Simulation summary

formula; symmetry; method; result
PtPd3; I4/mmm, No. 139; r2SCAN; "cell volume 120.2 Å³; number of atoms in the cell 8; volume per atom 15.03 Å³"
titanium ditelluride (TiTe2); R3m, No. 160; r2SCAN+D4; "cell volume V (hexagonal axes) 254.2 Å³; number of atoms in the cell 9"
FeCoNiPb; F-43m; EAM (force field); "volume of the unit cell 250.6 Å³; number of formula units Z 4"
CdAg2Li; Pmmn, No. 59; r2SCAN; cell volume (8 atoms) 138.6 Å³
TaTiO4; I41/a, No. 88; r2SCAN+U; conventional cell volume (48 atoms) 549.1 Å³
CdSnO3; C2/m; SevenNet-l3i5 (machine-learned potential); "unit cell volume 290.6 Å³; number of atoms in the cell 20"
W6IrNi; Pm-3; LDA; "cell volume 117.6 Å³; number of atoms in the cell 8"
Pt4VSi5; P3m1, No. 156; PET-OMat-S (machine-learned potential); unit cell volume (10 atoms) 164.0 Å³